Simulation summary

Compound  Space group  Case  experiment  Functional  Remark  Result
Ca$_3$Sb$_2$  P-3m1  -  -  r2SCAN+rVV10  -  root-mean-square displacement of calcium along the c axis at 298 K 0.163 Å; rms displacement of Ca perpendicular to c at 298 K 0.124 Å; root-mean-square displacement of antimony along the c axis at 298 K 0.147 Å; rms displacement of Sb perpendicular to c at 298 K 0.111 Å
K$_2$CrO$_4$(100) slab  Pnma  K-terminated, with 3 O, Cr and KO beneath  -  DFT (r2SCAN)  -  E$_{surf}$ 0.37 J m⁻²
orthorhombic Zn$_2$SnO$_4$(100) [spinel (110)]/cubic AlSb(110) heterojunction  -  -  -  r2SCAN+rVV10 with HSE06 band edges  -  valence band lineup (Zn$_2$SnO$_4$ measured from AlSb) -2.26 eV; conduction band lineup (Zn$_2$SnO$_4$ measured from AlSb) -1.00 eV
Cu[B(OH)4]Cl  P4/n  (102) surface, ending in half a plane of H over O (out of OH), half a plane of Cu2O2H2Cl2, H (out of OH), BO, O, half a plane of H and 2 H, from the bulk band edges  -  DFT (r2SCAN)  -  CBM depth below vacuum 4.98 eV
InGa2Sb3  Cmc21  -  -  DFT (PBEsol)  -  volume 30.4 Å^3/atom
Tl$_3$PmHo$_2$Se$_6$  C2/m  -  -  r2SCAN+rVV10 shifted to the HSE06 gap  -  refractive index for 589 nm light polarised parallel to the b-axis 2.97; n (E ∥ a, λ = 589 nm) 2.97; refractive index along c* at a wavelength of 589 nm 3.07
Fe3Ni  Immm  -  -  PBEsol+SOC  -  total magnetic moment per atom 2.06 μ_B/atom
Bi$_3$Sb$_3$O$_3$AsS$_5$  Cm  close pair  -  PBEsol+D3  doubtful: it includes the strain energy of another functional's geometry  pair interaction energy (negative = attractive) 0.059 eV
Ba$_2$Sr$_2$P$_2$O  I4/mmm  -  -  MACE-MPA-0 (machine-learned potential)  -  ΔH$_f$ -1.58 eV/atom
cubic Ge(110)/tetragonal Ga$_2$AsP(100) [zincblende (110)] junction  -  -  -  r2SCAN+rVV10  -  work of separation 2.28 J m⁻²; shortest cross-interface distance d$_{min}$ 2.36 Å; interface dipole potential step 0.10 eV
MgMn$_2$AsO$_4$  C2/c  -  -  r2SCAN+U  -  manganese 3d density of states at the Fermi energy per eV per manganese atom 0.007; arsenic 4s density of states at the Fermi energy per eV per arsenic atom 0.009; arsenic 4p density of states at the Fermi energy per eV per arsenic atom 0.070; oxygen 2p density of states at the Fermi energy per eV per oxygen atom 0.010
Co$_3$GeSi$_5$  P3m1  -  -  DFT (r2SCAN)  -  signed spin polarisation of the current (majority +, minority −) 0.00 %
Hf$_2$TiRu$_3$Fe$_3$Pb$_3$  Imm2  -  -  SevenNet-0 (machine-learned potential)  -  lowest optical phonon frequency at Γ (imaginary shown as negative) -66.06 1/cm
MgHg2S3  Imm2  Mg vacancy, in the growth that favours it most  -  r2SCAN+rVV10 with HSE06 band edges  -  E$_{form}$ at the VBM (q = -2) 3.34 eV
TaV5Ru6  Cmmm  -  -  DFT (r2SCAN)  -  volume 13.9 Å^3/atom
Y$_4$Co$_2$InGe$_4$  C2/m  -  -  DFT (r2SCAN)  -  plasma energy ħω_p 1.85 eV; v$_F$,rms 2.92 ×10⁵ m/s; ρλ 45.2 ×10⁻¹⁶ Ω m²; smallest intraband plasma frequency 1.02 eV; largest principal value of ω$_p$ 2.55 eV; product of bulk resistivity and mean free path (ρ$_{0λ}$) along the optimal axis 24.8 ×10⁻¹⁶ Ω m²
DyPd2As2  I4/mmm  -  -  DFT (PBEsol)  4f moments left out  total magnetic moment per atom 0.00 μ_B/atom
TiLi  P4/nmm  -  -  DFT (r2SCAN)  -  lowest optical phonon frequency at Γ (imaginary shown as negative) 133.9 1/cm
ScCoCuIn  F-43m  -  -  DFT (r2SCAN)  -  Bader volume averaged over Sc sites 10.8 Å^3; Bader volume averaged over Co sites 16.8 Å^3; Bader volume averaged over Cu sites 16.6 Å^3; Bader volume averaged over In sites 19.7 Å^3
Bi$_2$O$_3$  P2$_1$/c  hole transport  -  r2SCAN with spin–orbit coupling  -  absolute Seebeck coefficient S(T = 900 K) at doping level N = 1e+18 cm⁻³ 732 uV/K; absolute Seebeck coefficient S(T = 900 K) at doping level N = 1e+19 cm⁻³ 534 uV/K; absolute Seebeck coefficient S(T = 900 K) at doping level N = 1e+20 cm⁻³ 335 uV/K; absolute Seebeck coefficient S(T = 900 K) at doping level N = 1e+21 cm⁻³ 138 uV/K
PaCl$_4$  I4$_1$/a  -  PaCl4 (I41/amd): formation enthalpy = -1043.1 kJ/mol (298 K)  r2SCAN+rVV10  -  ΔH$_f$ -2.30 eV/atom
GeF$_2$  P2$_1$2$_1$2$_1$  -  -  r2SCAN+rVV10  -  C44 15.3 GPa; C55 8.7 GPa; C66 17.0 GPa
Ta$_3$P(210) slab  P4$_2$/n  -  -  DFT (r2SCAN)  -  work function φ 3.64 eV
La$_3$WO$_7$  P2$_1$/m  -  -  r2SCAN+U  -  distance between the nearest tungsten and oxygen atoms 1.92 Å; distance between the nearest lanthanum and oxygen atoms 2.32 Å
C$_{12}$H$_8$O$_{10}$P$_2$W$_2$  P-1  -  -  r2SCAN+rVV10  -  distance between the nearest hydrogen and carbon atoms 1.09 Å; distance between the nearest carbon and oxygen atoms 1.15 Å; distance between the nearest hydrogen and phosphorus atoms 1.41 Å; distance between the nearest tungsten and carbon atoms 2.00 Å
Ti3InO  Pm-3m  -  -  PBEsol+DMFT  -  highest long-lived on-site d-electron moment in the paramagnetic (PM) phase 0.413 μB; largest instantaneous d-shell magnetic moment 1.668 μB; quasiparticle mass renormalization 1.464
Cu2O  Fd-3m  electrons  -  r2SCAN with spin–orbit coupling  The undoped crystal's own electrons and holes change the coefficient by 10 μV/K or more up to 10¹⁸ per cm³ at 900 K, and the second set's often at heavier doping and lower temperature too. Those values hang on the gap, and on giving electrons and holes the same relaxation time. r2SCAN usually makes a gap too narrow. HSE06 gives these bands a gap of 2.55 eV  absolute Seebeck coefficient S(T = 900 K) at doping level N = 1e+18 cm⁻³ -630 uV/K; absolute Seebeck coefficient S(T = 900 K) at doping level N = 1e+19 cm⁻³ -445 uV/K; absolute Seebeck coefficient S(T = 900 K) at doping level N = 1e+20 cm⁻³ -251 uV/K; absolute Seebeck coefficient S(T = 900 K) at doping level N = 1e+21 cm⁻³ -88 uV/K
NiMnF6  R-3  at 300 K  -  r2SCAN+U  -  lattice component of thermal conductivity (κ$_l$) 9.4 W/(m K); isotopically pure lattice thermal conductivity 9.4 W/(m K); κ$_L$ at 100 nm grain size 6.6 W/(m K); lattice heat diffusivity 3.3 mm²/s; C$_V$ 2.89 MJ/(m³ K); heat-capacity-weighted anharmonic linewidth-to-frequency ratio in percent 1.9
UGe$_2$  Cmmm  -  -  DFT (r2SCAN)  -  crystallographic density D$_x$ 9.99 g/cm³; formation energy ΔE$_{cp}$ relative to the most competing phases -35 meV per atom; cohesive energy 4.81 eV/atom; density of states at the Fermi level 0.54 per eV per atom
NiSb3  Im-3  -  -  DFT (r2SCAN)  -  interband imaginary permittivity ε″ at 0.5 eV 47; interband imaginary permittivity ε″ at 0.75 eV 23; interband imaginary permittivity ε″ at 1 eV 13; interband imaginary permittivity ε″ at 1.25 eV 34; interband imaginary permittivity ε″ at 1.5 eV 39; interband imaginary permittivity ε″ at 2 eV 25
ScCu$_4$Au  F-43m  -  -  DFT (r2SCAN)  -  ΔH$_f$ -0.33 eV/atom
Si$_2$Te$_3$(310) slab  C2/c  -  -  DFT (r2SCAN)  -  E$_{surf}$ 0.05 J m⁻²